With r²SCAN, we obtain for AgPd₂RhSc₄ in R3̄m a unit cell volume (hexagonal axes, Z = 3) of 433.1 Å³ and a volume per atom of 18.05 Å³.
Calculations on Ca3Au2Ga in P4/mmm with r²SCAN yield a unit cell volume (Z = 1) of 142.7 Å³ and a volume per atom of 23.79 Å³.
With PBE, we obtain for Al3Ge in P63/mmc a unit cell volume of 138.3 Å³ and a number of formula units Z of 2.
With PBEsol, we obtain for LaAuGa2Al4 in P4/mmm a unit cell volume of 152.8 Å³ and a number of atoms in the cell of 8.
With r2SCAN+rVV10, we obtain for ZnRb₂SiTe₂Se₂ in P4̄2₁m a unit cell volume (16 atoms) of 483.4 Å³.
With r2SCAN+rVV10, we obtain for La3NbS5 in P4/mmm a unit cell volume (Z = 1) of 219.8 Å³.
With LDA, we obtain for NiZnSn2 in P-3m1 a unit cell volume of 72.39 Å³ and a number of atoms in the cell of 4.
With r²SCAN, we obtain for Heusler LiAg2In in Fm-3m a unit cell volume (16 atoms) of 283.8 Å³ and a volume per atom of 17.74 Å³.
Calculations on Cu₂Na₂SeTe in P4mm with PET-OMat-S (machine-learned potential) yield a unit cell volume of 126.4 Å³ and a number of formula units Z of 1.
Calculations on TaOI₂ in Pmmn with HSE06 yield a unit cell volume (16 atoms) of 479.4 Å³.
Calculations on ZnCuP₂O₇ in C2/m with PBEsol (remark: not the ground state) yield a unit cell volume of 478.7 Å³ and a number of atoms in the cell of 44.
With r2SCAN+rVV10, we obtain for UMoO6 in C2/m a unit cell volume (32 atoms) of 478.4 Å³.
With r2SCAN+rVV10, we obtain for Mo₄O₁₁ in R3̄m a unit cell volume (hexagonal axes) of 664.2 Å³ and a number of atoms in the cell of 45.
With r2SCAN+U+rVV10, we obtain for Cr₂K₃Cl₉ in P6₃/m a unit cell volume (Z = 2) of 692.4 Å³.
With PBE, we obtain for Sr3Hg in Pnma a unit cell volume (16 atoms) of 715.5 Å³.
With r2SCAN+rVV10, we obtain for Chevrel-phase Mo₃MgSe₄ in P1̄ a unit cell volume of 318.7 Å³, a number of atoms in the cell of 16 and a volume per atom of 19.92 Å³.
Calculations on NiCu₂AgCl₆ in R3̄ with r2SCAN+U yield a unit cell volume (hexagonal axes, 30 atoms) of 634.5 Å³.
Calculations on Ni₃Eu in R3̄m with PBEsol yield a unit cell volume (hexagonal axes, Z = 3) of 196.2 Å³ and a volume per atom of 16.35 Å³.
Calculations on NbCrF₆ in P1̄ with r2SCAN+U yield a unit cell volume of 115.5 Å³ and a number of formula units Z of 1.
Calculations on Ag₃Br₅ in C2/m with GFN1-xTB (tight binding) yield a unit cell volume (16 atoms) of 451.8 Å³.
Calculations on Y4MgAg in P4/mmm with AM05 yield a unit cell volume of 163.0 Å³ and a number of formula units Z of 1.
With PET-MAD-S 1.6 (machine-learned potential), we obtain for Ta2Mo2CN3 in P3m1 a unit cell volume (8 atoms) of 85.06 Å³.
With GFN1-xTB (tight binding), we obtain for Al₂InAs₃ in Imm2 a unit cell volume (Z = 2) of 273.8 Å³.
With r2SCAN+U, we obtain for NaFe₃S₂O₁₄H₆ in C2 a unit cell volume of 513.2 Å³ and a number of formula units Z of 2.
With r2SCAN+rVV10, we obtain for OsFe₂MnTaGe in Cmc2₁ a unit cell volume (24 atoms) of 333.8 Å³ and a volume per atom of 13.91 Å³.
Calculations on Mn3Ni in I4/mmm with r²SCAN yield a unit cell volume (8 atoms) of 103.2 Å³.
With r²SCAN, we obtain for MgSr₄S₅ in I4/mmm a unit cell volume (Z = 2) of 517.7 Å³.
Calculations on Cu₃ScY₂ in P4/mmm with r2SCAN+SOC yield a unit cell volume (6 atoms) of 116.6 Å³.
Calculations on NiCo₂B in I4̄ with r²SCAN yield a unit cell volume (32 atoms) of 294.7 Å³ and a volume per atom of 9.210 Å³.
Calculations on NiAl in Cmmm with EAM (force field) yield a unit cell volume of 195.8 Å³, a number of formula units Z of 6 and a volume per atom of 16.32 Å³.
With r2SCAN+rVV10, we obtain for Ga2ZrCl6 in P21/c a unit cell volume (Z = 2) of 477.7 Å³.
With rVV10, we obtain for C₈H₈BrNO₂ in P2₁ a unit cell volume (40 atoms) of 409.8 Å³.